First-principles data

derived from perturbation theory for the dielectric response (r2SCAN) predicts that ordered Bi2Te2.5S0.5 (space group Cm) has a highest principal index of refraction of 5.03 and a mean Born dynamical charge on Bi of 5.81 e.